Calculations on CuMnO2 (space group Pnma) with a study of an altermagnet's splitting in HSE06 (with r2SCAN+U's k-mesh correction) (remark: from a coarse k-mesh) yield a HSE06 mean altermagnetic band splitting of 0.024 eV.
With a study of an altermagnet's splitting in HSE06 (with r2SCAN's k-mesh correction), we obtain for Cu2CrO5 (space group I4_1/a, tetragonal) (remark: from a coarse k-mesh) a HSE06 mean altermagnetic band splitting of 0.088 eV.